[r2SCAN+SOC] WB4 [P63/mmc], (10-10) surface, 10.2 Å film: average DOS within approximately ±0.2 eV of the Fermi level = 0.219 states/eV per atom